Simulation summary

Q: What does r²SCAN+D3(BJ) give for ordered Hf0.5Zr0.5O2 in Pmn21, No. 31?
A: The calculated band gap is 3.7 eV.